DFT results

Crystal & Space group & Case & Functional & Remark & Result \\
\hline
Cr2.25Fe0.75C & Pnma & statistically disordered mixed crystal & r2SCAN & - & mean magnitude of m_s(Cr) inside atomic spheres 0.98 μB; mean magnitude of m_s(Fe) inside atomic spheres 2.11 μB \\
monoclinic Nb2Te3 & P21/m & - & r2SCAN & - & Re ε_r at 633 nm wavelength 11; Im(ε) at 633 nm 13 \\
titanite-type AlCaO5Ta & - & Mg_{Al} defect & r2SCAN with HSE06 band edges & - & spectral width of the emission at T = 300 K (e⁻ capture, initial q = 0) 0.78 eV \\
tetragonal AsYZr(100) surface & P4/nmm & 6.1 Å slab & MS0 & - & E_vac − E_F 3.58 eV \\
rhombohedral Cr2Mo6Ti3Zr & R3m & - & PBEsol & without LO-TO splitting & top zone-centre optical mode 372 cm⁻¹ \\
behoite (beryllium hydroxide) & - & 300 K & r2SCAN & - & phonon frequency below which 50% of the heat is carried 107 cm⁻¹; phonon frequency below which 90% of the heat is carried 272 cm⁻¹ \\
AlGaN2(010) [wurtzite (10-10)]/HgCdO2(100) & - & - & r2SCAN+rVV10 with HSE06 band edges & - & valence band offset (AlGaN2 relative to HgCdO2) -0.11 eV; conduction band offset (AlGaN2 relative to HgCdO2) 2.43 eV \\
orthorhombic Rh5Zn6 & Immm & - & r2SCAN & - & mean atomic volume 14.1 Å3/atom \\